| crystal | symmetry | functional | result |
|---|---|---|---|
| CaYMn<sub>4</sub>Ge<sub>4</sub> | P4/mmm | r²SCAN | nearest neighbours (Ge–Ge) 2.48 Å; nearest neighbours (Mn–Ge) 2.51 Å; nearest neighbours (Y–Ge) 3.16 Å; nearest neighbours (Ca–Ge) 3.20 Å |
| Ag<sub>5</sub>Se<sub>2</sub>F<sub>2</sub> | C2/m | r²SCAN | nearest neighbours (Ag–F) 2.21 Å; nearest neighbours (Ag–Se) 2.54 Å |
| Ni<sub>3</sub>AlSi<sub>2</sub> | P-3m1 | r²SCAN | nearest neighbours (Ni–Si) 2.36 Å; nearest neighbours (Ni–Al) 2.44 Å |
| SnGeF6 | C2/c | r²SCAN | nearest neighbours (Ge–F) 1.77 Å; nearest neighbours (Sn–F) 2.23 Å |
| C<sub>20</sub>H<sub>40</sub>Cl<sub>2</sub>CoN<sub>8</sub>O<sub>6</sub> | P-1 | r²SCAN+rVV10 | nearest neighbours (H–O) 0.97 Å; nearest neighbours (H–C) 1.07 Å; nearest neighbours (N–C) 1.32 Å; nearest neighbours (N–Co) 2.10 Å; nearest neighbours (H–Cl) 2.15 Å |
| V<sub>2</sub>WRh<sub>9</sub> | P4/mmm | r²SCAN | nearest neighbours (V–Rh) 2.65 Å; nearest neighbours (Rh–Rh) 2.67 Å; nearest neighbours (W–Rh) 2.68 Å |
| SrLa<sub>2</sub>Pd<sub>4</sub>Ge<sub>4</sub> | Immm | r²SCAN | nearest neighbours (Pd–Ge) 2.49 Å; nearest neighbours (Ge–Ge) 2.51 Å; nearest neighbours (La–Ge) 3.28 Å; nearest neighbours (Sr–Pd) 3.30 Å |
| Ba<sub>6</sub>Bi<sub>2</sub>ON | Fm-3m | r²SCAN+rVV10 | nearest neighbours (Ba–N) 2.71 Å; nearest neighbours (Ba–O) 2.75 Å; nearest neighbours (Ba–Bi) 3.86 Å |
| C<sub>16</sub>H<sub>13</sub>IN<sub>2</sub>S | P-1 | r²SCAN+rVV10 | nearest neighbours (C–H) 1.08 Å; nearest neighbours (C–N) 1.33 Å; nearest neighbours (C–C) 1.36 Å; nearest neighbours (C–S) 1.74 Å; nearest neighbours (H–I) 2.67 Å |
| Ce<sub>2</sub>GdRu<sub>2</sub> | C2/c | r²SCAN | nearest neighbours (Ce–Ru) 2.29 Å; nearest neighbours (Gd–Ru) 3.06 Å |
| layered double perovskite BaLaCo<sub>2</sub>O<sub>6</sub> | - | r²SCAN | nearest neighbours (Co–O) 1.88 Å; nearest neighbours (La–O) 2.63 Å; nearest neighbours (Ba–O) 2.77 Å |
| Mg2Ni2Sn | Immm | r²SCAN | nearest neighbours (Ni–Ni) 2.37 Å; nearest neighbours (Ni–Sn) 2.51 Å; nearest neighbours (Mg–Ni) 2.74 Å |
| Y<sub>8</sub>P<sub>3</sub>Te<sub>4</sub>Se | R-3m | r²SCAN+rVV10 | nearest neighbours (Y–P) 2.77 Å; nearest neighbours (Y–Se) 2.88 Å; nearest neighbours (Y–Te) 3.06 Å |
| C8H7N3O | P21/c | r²SCAN+rVV10 | nearest neighbours (H–O) 1.01 Å; nearest neighbours (C–H) 1.08 Å; nearest neighbours (C–N) 1.32 Å; nearest neighbours (C–O) 1.35 Å; nearest neighbours (C–C) 1.38 Å |
| Sc<sub>4</sub>Hf<sub>3</sub>Zr<sub>2</sub> | P3m1 | r²SCAN | nearest neighbours (Sc–Zr) 3.02 Å; nearest neighbours (Hf–Zr) 3.08 Å; nearest neighbours (Sc–Hf) 3.10 Å |
| Rb<sub>2</sub>CrCl<sub>5</sub>·H<sub>2</sub>O | Pnma | r²SCAN+U | nearest neighbours (O–H) 0.98 Å; nearest neighbours (Cr–O) 2.03 Å; nearest neighbours (H–Cl) 2.20 Å; nearest neighbours (Cr–Cl) 2.34 Å; nearest neighbours (Rb–Cl) 3.29 Å |
| C13H17N3O | P21 | r²SCAN+rVV10 | nearest neighbours (C–H) 1.08 Å; nearest neighbours (C–N) 1.31 Å; nearest neighbours (C–O) 1.42 Å |
| Y3AlGe3 | Cmcm | r²SCAN | nearest neighbours (Ge–Ge) 2.61 Å; nearest neighbours (Al–Ge) 2.68 Å; nearest neighbours (Y–Ge) 2.91 Å |
| Ti<sub>2</sub>GeN | P6<sub>3</sub>/mmc | r²SCAN | nearest neighbours (Ti–N) 2.09 Å; nearest neighbours (Ti–Ge) 2.70 Å |
| Ba<sub>2</sub>La<sub>2</sub>CoTe<sub>2</sub>O<sub>12</sub> | R-3 | r²SCAN+U | nearest neighbours (Te–O) 1.90 Å; nearest neighbours (Co–O) 2.11 Å; nearest neighbours (La–O) 2.51 Å; nearest neighbours (Ba–O) 2.70 Å |
| BiGaCl | P-1 | r²SCAN+rVV10 | nearest neighbours (Ga–Cl) 2.41 Å; nearest neighbours (Bi–Ga) 2.72 Å |
| Mn2Ni9In | P4/mmm | r²SCAN | nearest neighbours (Ni–Ni) 2.49 Å; nearest neighbours (Mn–Ni) 2.50 Å; nearest neighbours (Ni–In) 2.55 Å |
| ScPd2Zn10 | Fmmm | r²SCAN | nearest neighbours (Zn–Zn) 2.54 Å; nearest neighbours (Pd–Zn) 2.56 Å; nearest neighbours (Sc–Zn) 3.00 Å |
| K4FeO4 | P-1 | r²SCAN+U | nearest neighbours (Fe–O) 1.80 Å; nearest neighbours (K–O) 2.61 Å |